First-principles data

According to r2SCAN+rVV10, S<sub>4</sub>Ta [C2/c] has a m<sub>e</sub>* along b of 0.25 m_0, an electron effective mass m* along a direction tilted 11° from the reciprocal axis a* of 1.8 m_0 and an electron effective mass at 11° from the c axis of 4.2 m_0. At the r2SCAN+U level, CoCr<sub>2</sub>GeO<sub>6</sub> [R3] shows an ab-plane effective electron mass of 1.9 m_0 and an electron effective mass m<sub>e</sub>* along the c direction of 3.0 m_0. According to r2SCAN+U, F<sub>5</sub>Fe<sub>3</sub>O [P1] has an electron effective mass m<sub>e</sub>* (16° off the b-axis) of 40 m_0. At the DFT-r2SCAN level, Li<sub>2</sub>NbO<sub>6</sub>Ta [R3] shows an ab-plane effective electron mass of 2.5 m_0 and an electron effective mass m<sub>e</sub>* along the c direction of 1.2 m_0. According to r2SCAN+rVV10, Rb2PrTmS4 [P2/m] has a m<sub>e</sub>* along b of 0.44 m_0, an electron effective mass m* along a direction tilted 8° from the reciprocal axis a* of 0.59 m_0 and an electron effective mass at 8° from the c axis of 0.80 m_0. According to r2SCAN+U+rVV10, C<sub>2</sub>H<sub>10</sub>MoN<sub>2</sub>O<sub>10</sub>S<sub>2</sub> [C2/c] has an electron effective mass at 4° from the c axis of 4.8 m_0, a m<sub>e</sub>* along b of 32 m_0 and an electron effective mass m* along a direction tilted 4° from the reciprocal axis a* of 50 m_0. According to r2SCAN+rVV10, Ag<sub>2</sub>InS<sub>4</sub>Sb [Pmn2<sub>1</sub>] has an electron effective mass m<sub>e</sub>* along the c direction of 0.34 m_0, a m<sub>e</sub>* along a of 0.47 m_0 and a m<sub>e</sub>* along b of 0.55 m_0. At the r2SCAN+U level, Li<sub>4</sub>O<sub>6</sub>TaV [C2] shows a conduction-band effective mass at 4° from [101] of 2.4 m_0, a m<sub>e</sub>* along b of 3.8 m_0 and a conduction-band effective mass at 4° from [10−1] of 11 m_0. According to DFT-r2SCAN, BaK<sub>2</sub>O<sub>7</sub>Pa<sub>2</sub> [I4/mmm] has an ab-plane effective electron mass of 11 m_0. According to r2SCAN+U, MgMnP4O12 [C2/c] has a [101]-direction electron mass of 0.50 m_0, a m<sub>e</sub>* along b of 0.53 m_0 and a conduction-band effective mass at 10° from [10−1] of 0.57 m_0. According to DFT-r2SCAN, BaCe<sub>2</sub>CoS<sub>5</sub> [I4/mcm] has an ab-plane effective electron mass of 4.3 m_0 and an electron effective mass m<sub>e</sub>* along the c direction of 2.2 m_0. According to r2SCAN+rVV10, Cs3OAt [P63/mmc] has an ab-plane effective electron mass of 0.31 m_0 and an electron effective mass m<sub>e</sub>* along the c direction of 0.34 m_0. According to r2SCAN+U, CuNi<sub>3</sub>O<sub>4</sub> [Cmmm] has an electron effective mass m<sub>e</sub>* along the c direction of 1.4 m_0, a m<sub>e</sub>* along b of 3.1 m_0 and a m<sub>e</sub>* along a of 9.7 m_0. At the r2SCAN+rVV10 level, C<sub>23</sub>H<sub>24</sub>Cl<sub>2</sub>CoN<sub>5</sub>O<sub>2</sub>P [P1] shows an electron m* at 8° relative to the a axis of 10 m_0 and an effective electron mass at 18° to the b* axis of 28 m_0. At the r2SCAN+rVV10 level, As<sub>2</sub>Cd<sub>2</sub>CsK [P4mm] shows an ab-plane effective electron mass of 0.11 m_0 and an electron effective mass m<sub>e</sub>* along the c direction of 0.22 m_0. At the r2SCAN+rVV10 level, C<sub>4</sub>H<sub>8</sub>N<sub>12</sub>O<sub>6</sub> [P2<sub>1</sub>/c] shows a conduction-band effective mass at 7° from [10−1] of 3.2 m_0, a m<sub>e</sub>* along b of 4.3 m_0 and a conduction-band effective mass at 13° from [101] of 9.3 m_0.